Computed values

At the r2SCAN meta-GGA level, MnFe3 intermetallic in P4/mmm, no. 123 (remark: doubtful) shows a volume of the conventional unit cell of 50.21 Å³ and a number of atoms in the cell of 4.